r²SCAN+rVV10 gives triclinic C8H20F6N4O6PRh2 [P-1] a unit cell volume (47 atoms) of 442.7 Å³ and a volume per atom of 9.420 Å³.
DFT-PBEsol predicts that tetragonal WSn2 [I4/mcm] has a cell volume V of 245.1 Å³, a number of atoms in the cell of 12 and a volume per atom of 20.43 Å³.
DFT-r2SCAN predicts that tetragonal Sr2PbO4 [I4/mmm] has a unit cell volume of 227.0 Å³, a number of atoms in the cell of 14 and a volume per atom of 16.21 Å³.
DFT-PBEsol gives rhombohedral NaY3Bi2Te2 [R-3m] a conventional cell volume (hexagonal axes, Z = 3) of 732.5 Å³.
rVV10 predicts that triclinic C6H14AgN4O12 [P-1] has a cell volume (Z = 1) of 344.1 Å³.
DFT-HSE06 predicts that tetragonal CeCu2Pb2 [I4/mmm] has a volume of the unit cell (Z = 2) of 231.7 Å³.
DFT-PBE predicts that tetragonal Ba2ZrHfO6 [P4/mmm] has a volume of the conventional unit cell of 150.2 Å³ and a number of atoms in the cell of 10.
SevenNet-l3i5 (machine-learned potential) predicts that In2Al4As4BiP [P3m1] has a unit cell volume (12 atoms) of 318.9 Å³ and a volume per atom of 26.57 Å³.
r²SCAN-L gives cubic CrGa [Pm-3m] a unit-cell volume (2 atoms) of 28.85 Å³ and a volume per atom of 14.42 Å³.
PET-MAD-S 1.6 (machine-learned potential) gives tetragonal LiSrSb [P4/nmm] a unit cell volume (Z = 2) of 166.4 Å³ and a volume per atom of 27.74 Å³.
PET-OMAD-S (machine-learned potential) predicts that cubic MgAgBi [F-43m] has a cell volume (Z = 4) of 292.0 Å³.
SevenNet-l3i5 (machine-learned potential) gives rhombohedral CaMg4Sc [R3m] a cell volume V (hexagonal axes, Z = 3) of 467.2 Å³.
r²SCAN+D3(BJ) predicts that rhombohedral CdCl2 [R-3m] has a unit cell volume (hexagonal axes, Z = 3) of 222.6 Å³ and a volume per atom of 24.73 Å³.
DFT-PBEsol predicts that delafossite AgInO2 [R-3m] has a volume of the unit cell (hexagonal axes) of 175.9 Å³ and a number of atoms in the cell of 12.
DFT-r2SCAN gives tetragonal SiS2 [I-42d] a unit cell volume of 268.3 Å³ and a number of atoms in the cell of 12.
DFT-r2SCAN predicts that BaCoN [Pnma] has a cell volume V (60 atoms) of 1242 Å³.
DFT-PBEsol predicts that monoclinic Li4Lu5Zr10N20 [C2/m] has a cell volume V of 960.2 Å³ and a number of atoms in the cell of 78.
DFT (LDA) predicts that ScGa2Al3 [P-4m2] has a conventional cell volume (Z = 1) of 104.1 Å³.
DFT-PBEsol gives rhombohedral Ti3Co4Ag [R-3m] a unit cell volume (hexagonal axes, Z = 3) of 302.7 Å³.
EAM (force field) predicts that hcp Ta [P63/mmc] (remark: doubtful: it relaxed to a cell whose proportions differ from the given one's by over 8%) has a unit-cell volume (2 atoms) of 35.48 Å³.
DFT-r2SCAN predicts that monoclinic Mg6SSe5 [C2/m] has a unit cell volume of 479.9 Å³, a number of atoms in the cell of 24 and a volume per atom of 20.00 Å³.
DFT-r2SCAN predicts that SrSnAs2 [R-3m] has a cell volume V (hexagonal axes) of 318.2 Å³, a number of atoms in the cell of 12 and a volume per atom of 26.52 Å³.
DFT-PBE predicts that TaMo3 [Pm-3m] has a unit cell volume (Z = 1) of 66.93 Å³.
r²SCAN+rVV10 gives Bi3GaSe6 [Pnma] a conventional cell volume (Z = 4) of 1132 Å³ and a volume per atom of 28.31 Å³.